Compound	Space group	Theory	n(0)	Electronic part of the relative permittivity (εel)	589 nm refractive index	Birefringence in the long-wavelength limit	Optical birefringence at 589 nm	Constringence
Li2ReH9	Cm	r2SCAN shifted to the HSE06 gap	1.86	3.45	1.89	0.033	0.036	38